Simulation summary

When Ti5CrMn6 [Immm] (at 7.5 GPa) is calculated with mBEEF, the density of states within about 0.4 eV of the Fermi level is 0.914 states/eV per atom.
When Ga$_3$B$_4$N$_4$P$_3$ [No. 160] (P = 4.5 GPa) is calculated with SCAN+rVV10, the density of states within about 0.4 eV of the Fermi level is 0.092 states/eV per atom.
When Sn$_3$Si$_5$C$_6$Ge$_2$ [No. 156] (-0.8% equibiaxial strain in (0001)) is calculated with vdW-DF-cx, the density of states within about 0.4 eV of the Fermi level is 0.152 states/eV per atom.
When the point defect Ga$_\text{Co}$ (next to 9 Co and 3 Pd) in Pd$_2$Co$_4$Fe$_2$Mn [No. 156] (25% Ga doping) is calculated with mBEEF, the density of states within about 0.4 eV of the Fermi level is 0.665 states/eV per atom, the spin polarisation near the Fermi level is -44.83 %, the net spin moment of the cell is 15 μB and the largest spin moment on one atom is 3.354 μB.